Simulation summary

r²SCAN with HSE06 band edges predicts that a copper vacancy in Y₃CuGeSe₇ (P6₃, hexagonal) has a trap level Et − Ev (1+/0) of 0.09 eV, a donor ionization energy (1+/0) of 1.97 eV, an acceptor ionization energy (0/1-) of 0.24 eV and a trap depth Ec − Et (0/1-) of 1.82 eV.

PET-OMAD-S (machine-learned potential) predicts that In3GaAl2N6 (P3m1) (+2.4% biaxial strain in the (0001) plane, other dimensions held) has a minimum optical phonon frequency ω_min at the Γ point (imaginary modes negative) of 54.17 cm^-1.

DFT (r2SCAN) predicts that substitutional platinum on the titanium site (site 1 of 2) in D024 TiPd₃ (1 out of 12) (remark: doubtful) has a substitution energy of 2.50 eV.

DFT (r2SCAN) gives SrMnIrP₂ (I4̄m2, tetragonal) an average manganese spin moment with its induced spin polarisation included of 2.87 Bohr magnetons.

DFT (r2SCAN) gives Ti₃TaMn₂ (P4/mmm, tetragonal) a Curie temperature of 459 K, a magnetic ordering temperature in the mean-field approximation of 632 K, a TCW of 632 K and a magnon energy bandwidth of 371 meV.

r²SCAN+rVV10 with HSE06 band edges predicts that a magnesium vacancy in MgCdSe₂ (P3m1, trigonal) has a trap level Et − Ev (1-/2-) of 1.33 eV and a trap depth Ec − Et (1-/2-) of 1.03 eV.

DFT (r2SCAN) gives Mg₃Pt₃Ru₄Ir₂O₂₄ (Immm, orthorhombic) a volume of 10.6 Å³/atom.

r²SCAN+rVV10 shifted to the HSE06 gap predicts that BaCa₂CdCl₈ (P2/m, monoclinic) has a direct absorption onset at α = 1 μm⁻¹ of 5.69 eV, a theoretical offset of the absorption onset above the band gap of 0.15 eV, a direct absorption onset at α = 10 μm⁻¹ of 6.18 eV, a coefficient of direct absorption for 589 nm light of 0.00 per μm and an ideal PCE at 0.5 μm absorber thickness (direct transitions only) of 0.0 %.